r²SCAN predicts that tetragonal intermetallic Zr5Co4Ni (P4/mmm, no. 123) has an E_form of -0.31 eV per atom.
PBE0 gives rock-salt vanadium(III) nitride a spin moment of vanadium of 1.35 μB.
r²SCAN gives BaCu2BSe4 (I-42m) a V_zz at the Ba nucleus of 1.69 ×10²¹ V/m², a (V_xx − V_yy)/V_zz at the Ba site of 0.00, a Ba quadrupolar coupling constant C_Q (absolute value) of 9.65 MHz, a highest ν_NQR(Ba) of 4.82 MHz, a V_zz at the Cu nucleus of 0.68 ×10²¹ V/m² and a (V_xx − V_yy)/V_zz at the Cu site of 0.00.
r2SCAN+rVV10 predicts that tetragonal barium bismuth selenide Ba8Bi5Se (I-4, no. 82) has a V_zz at the Se nucleus of 4.02 ×10²¹ V/m² and a (V_xx − V_yy)/V_zz at the Se site of 0.00.
r²SCAN gives trigonal lanthanum aluminum germanide La3Al4Ge6 (P-3m1, no. 164) a nearest-neighbour spacing d(Ge–Ge) of 2.51 Å, a closest Al–Ge contact distance of 2.55 Å and a closest La–Ge contact distance of 3.14 Å.
r²SCAN gives apatite-type Ba10(PO4)6S an E_above_hull of 11 meV/atom, a crystal binding energy relative to isolated atoms of 5.83 eV per atom and a theoretical density of 4.68 g/cm^3.
GGA-PBEsol predicts that B1 baria (-0.5% biaxial strain in the (001) plane) has a strain energy of 0.590 meV/atom and an avg. in-plane stress (+ = tension) of -0.789 GPa.
r2SCAN+rVV10 predicts that LuScS2Br2 (Pmm2) has a hole DOS effective mass of 1.2 m_0, an effective density of states in the valence band at 300 K of 3.3e+19 per cm³ and a ΔE(VB1–VB2) of 0.00 eV.
r²SCAN gives cubic rubidium strontium magnesium hydride Rb2SrMgH6 (Fm-3m, no. 225) an E_above_hull of 42 meV/atom, a crystal binding energy relative to isolated atoms of 2.29 eV per atom and a theoretical density of 2.79 g/cm^3.
r2SCAN shifted to the HSE06 gap predicts that orthorhombic calcium bismuth iridium oxide Ca2BiIrO8 (Cmmm, no. 65) has a static refractive index n(0) of 2.71, an optical dielectric constant of 7.34, a real part of the complex refractive index at 589 nm of 3.57, a zero-frequency electronic birefringence Δn(0) of 0.633, a birefringence (λ = 589 nm) of 1.309 and a direct optical absorption onset E_onset at 1 μm⁻¹ of 1.55 eV.
r²SCAN predicts that hexagonal intermetallic Mg6RhBi2 (P-62m, no. 189) has an absorption cross section per unit volume of a small sphere in water from 400 to 700 nm of 17 μm²/μm³ and an absorption cross section per unit volume of a small sphere in water from 700 to 1350 nm of 7.4 μm²/μm³.
GFN1-xTB (tight binding) gives Nb2S (P4/nmm) (+3% uniaxial strain along [110]) (remark: doubtful: it relaxed to a cell whose proportions differ from the given one's by over 8%) a frequency of the lowest Γ-point optical mode (negative values denote imaginary frequencies) of -35.99 cm⁻¹.